According to PET-MAD-S 1.6 (machine-learned potential), B2 CoGa (Pm-3m) has a unit cell volume of 22.87 Å³, a number of atoms in the cell of 2 and a volume per atom of 11.43 Å³.